Simulation summary

formula; symmetry; system; functional; lowest optical phonon at the zone centre (negative if imaginary) [cm⁻¹]
rhombohedral CdGaSbSe; #160; -; PET-OMAD-S (machine-learned potential); 38.10
cubic Ba2TlNbO6; #225; -; SevenNet-l3i5 (machine-learned potential); -96.38
cubic CuSi2; #225; -; DFT-r2SCAN; 218.6
Na2ThAs2; P-3m1; +2.4% biaxial strain in the (11-20) plane, other dimensions held; DFT-PBEsol; 98.40